DFT results

Q: What does r2SCAN with HSE06 band edges give for hydrogen at an interstitial site in KNbS2 (No. 194) (in the growth that favours it most) (remark: further charges may be stable)?
A: The formation energy with Fermi level in mid gap is 1.66 eV.

Task: estimate the r2SCAN+D3(BJ)-ATM result for ScTaO4 (scandium orthotantalate) (No. 12).
Answer: formation energy -3.47 eV/atom

Task: estimate the r2SCAN+U+rVV10 result for KCaFeCl5 (No. 15).
Answer: energy above hull 58 meV/atom and density 2.28 g/cm³

Task: estimate the HSE06 result for In3SbS6 (100) (No. 11) (In termination above 2 S, from the bulk band edges).
Answer: surface electron affinity 5.02 eV

Q: What does r2SCAN give for HfWO5 (No. 2)?
A: The calculated least direct gap is 3.95 eV.

Task: estimate the r2SCAN result for La2NiRhSn4 (No. 38).
Answer: formation energy -0.77 eV/atom

Q: What does r2SCAN give for CuAlCr4Se8 (No. 216)?
A: The gap slope with pressure is -33.6 meV/GPa, the calculated gap slope with log volume is 2.69 eV, the calculated least direct gap slope with log volume is 2.83 eV, the log moment slope with log volume is 0.50 and the hydrostatic bulk modulus is 80.1 GPa.

Q: What does r2SCAN give for PdCu4Ga4 (No. 139)?
A: The width of hyperbolic range is 0.00 eV and the mean interband ε2 from 800 to 2500 nm is 32.

Task: estimate the CCSD(T) embedded in RPA+ result for vacancy-assisted diffusion of substitutional carbon on nitrogen sites in β-trisilicon tetranitride (q = 0) (remark: In r2SCAN a form with the empty site further from the guest, or the host further rearranged, lies up to 0.4 eV below the lowest compact form; The program warned of excitonic_instability at the lowest form or on the highest hop, so an electronic state may not be the lowest; At the highest saddle the closed shell isn't the lowest electronic state; this method missed its lab check).
Answer: migration barrier (at least along [0 0 1]) 5.27 eV

Task: estimate the r2SCAN+U result for K2HgUI6 (No. 146).
Answer: energy above hull 83 meV/atom and density 4.13 g/cm³

Task: estimate the r2SCAN+U result for Ca2MoO4 (No. 61).
Answer: formation energy -2.80 eV/atom

Q: What does r2SCAN give for Cu2InGaTe4 (No. 82) (remark: without LO-TO splitting)?
A: The highest zone-center phonon frequency is 194 cm-1.

Task: estimate the r2SCAN result for CuAgZn (No. 12).
Answer: wavelength (dip in reflectance) 440 nm and reflectance (dip in reflectance) 49 %

Q: What does r2SCAN give for hexagonal gadolinium trihydroxide?
A: The mean Bader basin volume (Gd) is 13.7 Å³, the mean Bader basin volume (O) is 13.5 Å³ and the mean Bader basin volume (H) is 2.9 Å³.

Q: What does r2SCAN+rVV10 give for KTa2Se4 (Pm)?
A: The plasma frequency along a is 0.86 eV, the plasma frequency along b is 1.80 eV, the plasma frequency along c is 0.71 eV and the highest plasma frequency of any direction is 1.80 eV.

Task: estimate the r2SCAN result for Sr3Si5 (P-62m).
Answer: shear modulus 37.6 GPa, Young's modulus 89.9 GPa, Poisson ratio 0.20, density 3.29 g/cm³, hydrostatic bulk modulus 49.2 GPa and universal anisotropy index 0.05